Simulation summary

r2SCAN+U run on SrNi2V2O8 [R-3], at 300 K finished: frequency below which heat is carried (90%) = 364 cm-1
r2SCAN+rVV10 with HSE06 band edges run on BaZnSnS4 [Fdd2], K(Ba), site 8a at 0 0 0.5 (remark: further charges may be stable) finished: emission width at 300 K (electron capture at charge 0) = 0.43 eV
r2SCAN run on SrCuCrS3 [Cmcm] finished: mean phonon frequency (Sr) = 110 cm-1, mean phonon frequency (Cu) = 136 cm-1, mean phonon frequency (Cr) = 192 cm-1, mean phonon frequency (S) = 241 cm-1
r2SCAN+rVV10 run on ZnPuCl6 [P-31m] finished: field gradient Vzz (Zn) = -0.48 ×10²¹ V/m², field gradient's asymmetry (Zn) = 0.00, quadrupole coupling size (Zn) = 1.41 MHz, highest NQR line (Zn) = 0.422 MHz, field gradient Vzz (Cl) = -8.55 ×10²¹ V/m², field gradient's asymmetry (Cl) = 0.71